Crystal & Space group & Theory & Result \\
\hline
La2Fe2In & P4/mbm & r²SCAN + SOC & magneto-crystalline anisotropy energy density K$_{MCA}$ 0.91 MJ/m³; magnetocrystalline anisotropy energy 0.34 meV per magnetic atom; anisotropy field 5.9 T; magnetic hardness parameter 2.77; upper bound on (BH)_max 30 kJ/m³; magnetic polarization J (spin only) 0.39 T \\
FeIr$_9$Ti$_2$ & P4/mmm & r²SCAN + SOC & magneto-crystalline anisotropy energy density K$_{MCA}$ -4.79 MJ/m³; magnetocrystalline anisotropy energy -5.1 meV per magnetic atom; magnetic polarization J (spin only) 0.22 T \\
GeRu$_2$V & P4/mmm & r²SCAN + SOC & magneto-crystalline anisotropy energy density K$_{MCA}$ -0.62 MJ/m³ \\
Co$_5$Ir & Amm2 & r²SCAN + SOC & magneto-crystalline anisotropy energy density K$_{MCA}$ 2.15 MJ/m³; magnetocrystalline anisotropy energy 0.18 meV per magnetic atom; anisotropy field 3.3 T; magnetic hardness parameter 1.01; upper bound on (BH)_max 524 kJ/m³; magnetic polarization J (spin only) 1.62 T \\
CsLiMnTe$_2$ & I$\bar{4}$m2 & r²SCAN + SOC & magneto-crystalline anisotropy energy density K$_{MCA}$ 0.15 MJ/m³; magnetocrystalline anisotropy energy 0.15 meV per magnetic atom \\
C$_2$LaMnRu & I$\bar{4}$m2 & r²SCAN + SOC & magneto-crystalline anisotropy energy density K$_{MCA}$ 1.64 MJ/m³; magnetocrystalline anisotropy energy 0.71 meV per magnetic atom; anisotropy field 10 T; magnetic hardness parameter 3.63; upper bound on (BH)_max 31 kJ/m³; magnetic polarization J (spin only) 0.40 T \\
La2FeRuSi2 & P-4m2 & r²SCAN + SOC & magneto-crystalline anisotropy energy density K$_{MCA}$ -0.25 MJ/m³; magnetocrystalline anisotropy energy -0.19 meV per magnetic atom \\
Pd$_2$Pt$_3$Rh$_3$ & C2/m & r²SCAN + SOC & magneto-crystalline anisotropy energy density K$_{MCA}$ 5.80 MJ/m³; magnetocrystalline anisotropy energy 1.4 meV per magnetic atom; anisotropy field 37 T; magnetic hardness parameter 6.89; magnetic polarization J (spin only) 0.39 T \\